Computed values

At the r²SCAN level, Sr2CeZrO6 (P2_1/c, monoclinic) shows an energy offset between the first and second valence bands of 0.00 eV.
At the r2SCAN+rVV10 level, C18H14N2O3 (P-1, triclinic) shows an energy offset between the first and second valence bands of 0.00 eV.
At the r²SCAN level, Na2Pt(BO3)2 (R-3, rhombohedral) shows an energy offset between the first and second valence bands of 0.06 eV.
At the r2SCAN+rVV10 level, Li2InGaSe4 (I-4, tetragonal) shows an energy offset between the first and second valence bands of 0.05 eV.
At the r²SCAN level, LaHTe (P-6m2, hexagonal) shows an energy offset between the first and second valence bands of 0.06 eV.
According to r2SCAN+rVV10, Na3Ca3AlSb4 (P63mc) has an energy offset between the first and second valence bands of 0.36 eV.
At the r²SCAN level, KLiO (Pnma, orthorhombic) shows an energy offset between the first and second valence bands of 0.00 eV.
At the r²SCAN level, CaB3O4(OH)3 (P2_1/c, monoclinic) shows an energy offset between the first and second valence bands of 0.00 eV.
According to r²SCAN, CaAl2Si2O8 (P-3c1) has an energy offset between the first and second valence bands of 0.00 eV.
At the r2SCAN+rVV10 level, (NH4)2MoO4 (C2/m) shows an energy offset between the first and second valence bands of 0.07 eV.
According to r2SCAN+rVV10, C13H14N2O2 (P-1) has an energy offset between the first and second valence bands of 0.07 eV.
According to r2SCAN+rVV10, KLiTeCl6 (P312, trigonal) has an energy offset between the first and second valence bands of 0.81 eV.
At the r²SCAN level, Ba2Sr2CaTi5O15 (Pm) shows an energy offset between the first and second valence bands of 0.04 eV.
At the r²SCAN level, ScSeS (C2/m, monoclinic) shows an energy offset between the first and second valence bands of 0.78 eV.
At the r2SCAN+rVV10 level, C12H13N3 (P-1, triclinic) shows an energy offset between the first and second valence bands of 0.18 eV.
At the r²SCAN level, Ba2CeO4 (I4/mmm, tetragonal) shows an energy offset between the first and second valence bands of 0.00 eV.